First-principles data

r²SCAN with HSE06 band edges predicts that InAlAs₂(110) covered by TiPdGe (remark: this method failed its lab check) has an electron barrier of 0.43 eV and a hole barrier of 0.93 eV.
r²SCAN+rVV10 gives Bi₂AuF₁₂ (No. 2) a shear modulus of 9.2 GPa, a Young's modulus of 24.1 GPa, a Poisson ratio of 0.31, a density of 6.46 g/cm³, a hydrostatic bulk modulus of 18.9 GPa and a universal anisotropy index of 2.8.
r²SCAN gives Ti₂RhAl₃ (No. 194) a plasma frequency of 2.49 eV, a rms Fermi velocity of 2.92 ×10⁵ m/s, a resistivity times mean free path of 25.4 ×10⁻¹⁶ Ω m², a lowest plasma frequency of 2.23 eV, a highest plasma frequency of 2.95 eV and a resistivity times mean free path along best axis of 19.1 ×10⁻¹⁶ Ω m².
r²SCAN predicts that a random substitutional alloy of Zr₅Pt₂.₂₅Sb₀.₇₅ (No. 193) has a formation energy of -0.85 eV/atom.
r²SCAN+rVV10 predicts that AgIn₂AsS₂ (No. 119) (at 300 K) has a median speed (heat carriers along the best direction) of 1.1 km/s and a median lifetime (heat carriers along the best direction) of 6.1 ps.
r²SCAN predicts that W₃P (No. 121) has an elongation of the equilibrium shape of 1.3, a flatness of the equilibrium shape of 1, a share of the equilibrium shape on its main form of face of 61 %, a mean surface energy of the equilibrium shape of 2.06 J/m², a formation energy of a 5 nm particle of 0.144 eV per atom and a sphericity of the equilibrium shape of 0.88.
HSE06 gives Cs₂NaYBr₆ (No. 14) a calculated least direct gap of 5.51 eV.
r²SCAN+SOC gives electron transport in ordered Cd₀.₅Zn₀.₅SiAs₂ (No. 82) a highest power factor over relaxation time (with a coefficient of at least 100 microvolt per K, 300 K) of 4.1 ×10¹⁰ W/(m K² s) and a highest power factor over relaxation time (with a coefficient of at least 100 microvolt per K, 600 K) of 53 ×10¹⁰ W/(m K² s).
sX-LDA predicts that Ga2TeS (R3m) (-2% uniaxial strain along [1-100]) has a calculated smallest direct gap of 0.963 eV.
r²SCAN+rVV10 gives KYSiSe₄ (No. 4) a distance to the next valence band of 0.00 eV.
r²SCAN+U+rVV10 and HSE06 predicts that Cs₃CoBr₅ (No. 140) has a static dielectric constant of 5.6.
r²SCAN gives YZr₂Pb (No. 63) a calculated band gap with spin-orbit coupling of 0.00 eV.
r²SCAN predicts that LaAu2AlSi (P4/nmm) has a unscreened plasma energy of free electrons of 5.02 eV, a least unscreened plasma energy over polarisations of 4.77 eV, a lowest plasmon of 13.13 eV, a sunlight absorbed by an opaque piece of 44 %, a daylight through a 10 nm film of 28 % and a width of hyperbolic range of 0.00 eV.
r²SCAN+rVV10 predicts that Rb₃SmP₂S₈ (No. 4) has a bulk over shear modulus of 2.10, a longitudinal sound speed of 3.32 km/s, a transverse sound speed of 1.79 km/s, a mean sound speed of 2.00 km/s, a Debye temperature of 200 K and a minimum lattice thermal conductivity of 0.43 W/(m K).
r²SCAN gives Hf₂Fe₃Ge (No. 194) a magnetisation of 0.61 T and a spin polarisation at Fermi level of 25 %.
r²SCAN gives ScZrRu₂ (No. 225) an electrons per atom (filled shells, Sc 3d) of 1.8, a band centre from the Fermi level (filled shells, Sc 3d) of -1.96 eV, an electrons per atom (filled shells, Zr 4d) of 2.9, a band centre from the Fermi level (filled shells, Zr 4d) of -2.33 eV, an electrons per atom (filled shells, Ru 4d) of 7.5 and a band centre from the Fermi level (filled shells, Ru 4d) of -2.00 eV.
GGA-PBEsol gives ordered Zn₀.₂₅Mg₀.₇₅S₀.₇₅Se₀.₂₅ (No. 160) (on the lattice of CdMg3S3Se) a static dielectric constant of 8.3.
r²SCAN predicts that Ba₂ZnPtO₆ (No. 225) has a field gradient Vzz (Ba) of 0.00 ×10²¹ V/m², a field gradient Vzz (Zn) of 0.00 ×10²¹ V/m², a field gradient Vzz (Pt) of 0.00 ×10²¹ V/m², a field gradient Vzz (O) of 12.8 ×10²¹ V/m², a field gradient's asymmetry (O) of 0.00 and a quadrupole coupling size (O) of 7.94 MHz.
r²SCAN+rVV10 predicts that K₂LaPuSe₄ (No. 10) has a net magnetic moment of 0.62 μB/atom.
r²SCAN with HSE06 band edges gives In on Zn's site in ZnAlPSe (R3m) (in the growth that favours it most) a formation energy with Fermi level in mid gap of 0.42 eV.
r²SCAN predicts that SrCa12Zn6 (Im-3) has a unscreened plasma energy of free electrons of 2.17 eV, a lowest plasmon of 9.31 eV, a plasmonic quality −ε1/ε2 at 633 nm of 1.6, a sunlight absorbed by an opaque piece of 25 %, a daylight through a 10 nm film of 53 % and a mean interband ε2 from 800 to 2500 nm of 36.
HSE06+SOC gives holes in Y2Ag2Te3Se (Cm) a highest power factor over relaxation time (300 K) of 3.5 ×10¹⁰ W/(m K² s), a highest power factor over relaxation time (600 K) of 15 ×10¹⁰ W/(m K² s) and a highest power factor over relaxation time (900 K) of 31 ×10¹⁰ W/(m K² s).
r²SCAN+D3(BJ) gives Mg₂Al₂S₃Te₂ (No. 164) (at 4.5 GPa) a lowest optical phonon at the zone centre (negative if imaginary) of 40.63 cm⁻¹.
r²SCAN gives BaRhSiN (P4/nmm) an interband ε2 (0.5 eV) of 35, an interband ε2 (0.75 eV) of 13, an interband ε2 (1 eV) of 4.3, an interband ε2 (1.25 eV) of 5.8, an interband ε2 (1.5 eV) of 8.0 and an interband ε2 (2 eV) of 12.
HSE06+SOC gives CdZnTeSe (I212121) a undoped Seebeck coefficient (900 K) of -527 μV/K.
r²SCAN predicts that KSbP2S6 (P21) has a shear modulus of 8.6 GPa, a Young's modulus of 21.7 GPa, a Poisson ratio of 0.26, a density of 2.69 g/cm³, a hydrostatic bulk modulus of 14.4 GPa and a universal anisotropy index of 1.1.
optPBE-vdW gives the (100) surface of Cd4ZnSeTe4 (I-4m2) (6.7 Å film) a surface ionization energy of 5.40 eV.
r²SCAN predicts that Ta₃AlN (No. 63) has a nearest neighbours (Ta–N) of 2.15 Å and a nearest neighbours (Ta–Al) of 2.69 Å.
r²SCAN gives Hf₄CN (No. 119) a volume of 16.0 Å³/atom.
r²SCAN with HSE06 band edges gives a La-on-Sr antisite in SrLaGa₃O₇ (No. 35) (in the growth that favours it most) a formation energy with Fermi level at valence band top (charge +1) of -3.74 eV and a formation energy with Fermi level at valence band top (charge -1) of 5.69 eV.
r²SCAN gives YCuW₂O₈ (No. 13) an electronic permittivity of 6.10, an ionic permittivity of 14.4, a refractive index of 2.47, a birefringence of 0.414, a reflectance below the gap of 0.179 and an electronic polarisability of 22.0 Å³ per formula unit.
r²SCAN gives Ti₆Al₇ (No. 166) a density of states within about 0.4 eV of the Fermi level of 0.576 states/eV per atom.